First-principles data

| Crystal | Symmetry | Theory | Result |
|---|---|---|---|
| orthorhombic WAl6 | Cmcm, orthorhombic | r2SCAN meta-GGA | shear modulus of elasticity 55.8 GPa; elastic modulus (E) 142 GPa; Poisson's ratio (μ) 0.28; density ρ 4.90 g/cm^3; bulk modulus B 105 GPa; universal anisotropy index A^U 0.38 |
| hexagonal AlZr3N2 | P63/mmc, hexagonal | r2SCAN meta-GGA | shear modulus of elasticity 123 GPa; elastic modulus (E) 299 GPa; Poisson's ratio (μ) 0.22; density ρ 6.11 g/cm^3; bulk modulus B 177 GPa; universal anisotropy index A^U 0.05 |
| NbFeNiIr | Pmmm | r2SCAN meta-GGA | shear modulus of elasticity 119 GPa; elastic modulus (E) 304 GPa; Poisson's ratio (μ) 0.28; density ρ 12.4 g/cm^3; bulk modulus B 231 GPa; universal anisotropy index A^U 0.66 |
| tetragonal TlLa2O2 | I4/mmm, tetragonal | r2SCAN meta-GGA | shear modulus of elasticity 31 GPa; elastic modulus (E) 78 GPa |
| orthorhombic La3ZnSi3 | Imm2, orthorhombic | r2SCAN meta-GGA | shear modulus of elasticity 48.7 GPa; elastic modulus (E) 119 GPa; Poisson's ratio (μ) 0.23; density ρ 5.48 g/cm^3; bulk modulus B 72.4 GPa; universal anisotropy index A^U 0.23 |
| orthorhombic BiInO4 | Cmmm, orthorhombic | r2SCAN meta-GGA | shear modulus of elasticity 65.1 GPa; elastic modulus (E) 172 GPa; Poisson's ratio (μ) 0.32; density ρ 8.03 g/cm^3; bulk modulus B 152 GPa; universal anisotropy index A^U 2.4 |
| orthorhombic Cr3N | C2221, orthorhombic | r2SCAN meta-GGA | shear modulus of elasticity 100 GPa; elastic modulus (E) 237 GPa; Poisson's ratio (μ) 0.18; density ρ 6.14 g/cm^3; bulk modulus B 124 GPa; universal anisotropy index A^U 0.37 |
| hexagonal Zn2Co3O8 | P63mc, hexagonal | r2SCAN+U | shear modulus of elasticity 69 GPa; elastic modulus (E) 184 GPa |
| orthorhombic CaScGe2 | Amm2, orthorhombic | r2SCAN meta-GGA | shear modulus of elasticity 48.3 GPa; elastic modulus (E) 117 GPa; Poisson's ratio (μ) 0.22; density ρ 4.43 g/cm^3; bulk modulus B 68.7 GPa; universal anisotropy index A^U 0.32 |
| Y3P2Te | P-3m1 | r2SCAN meta-GGA | shear modulus of elasticity 55.0 GPa; elastic modulus (E) 135 GPa; Poisson's ratio (μ) 0.22; density ρ 5.07 g/cm^3; bulk modulus B 80.9 GPa; universal anisotropy index A^U 0.48 |
| orthorhombic Hf(SO4)2 (hafnium sulfate) | Pnma, orthorhombic | r2SCAN meta-GGA | shear modulus of elasticity 45.3 GPa; elastic modulus (E) 116 GPa; Poisson's ratio (μ) 0.28; density ρ 4.82 g/cm^3; bulk modulus B 87.2 GPa; universal anisotropy index A^U 0.18 |
| CsMgSiTe3 | P21/c | r2SCAN+rVV10 | shear modulus of elasticity 10 GPa; elastic modulus (E) 25 GPa |
| MnO2 | I4/m | r2SCAN+U | shear modulus of elasticity 51 GPa; elastic modulus (E) 136 GPa |
| tetragonal TiPt6In | P4/mmm, tetragonal | r2SCAN meta-GGA | shear modulus of elasticity 86.1 GPa; elastic modulus (E) 230 GPa; Poisson's ratio (μ) 0.34; density ρ 17.7 g/cm^3; bulk modulus B 234 GPa; universal anisotropy index A^U 0.27 |
| C8H9F8N4NiP | C2/c | r2SCAN+rVV10 | shear modulus of elasticity 13.1 GPa; elastic modulus (E) 34.9 GPa; Poisson's ratio (μ) 0.33; density ρ 2.34 g/cm^3; bulk modulus B 28.6 GPa; universal anisotropy index A^U 4.0 |
| monoclinic LiAuI4 | P21/c, monoclinic | r2SCAN+rVV10 | shear modulus of elasticity 8.5 GPa; elastic modulus (E) 22.0 GPa; Poisson's ratio (μ) 0.29; density ρ 5.93 g/cm^3; bulk modulus B 17.0 GPa; universal anisotropy index A^U 0.88 |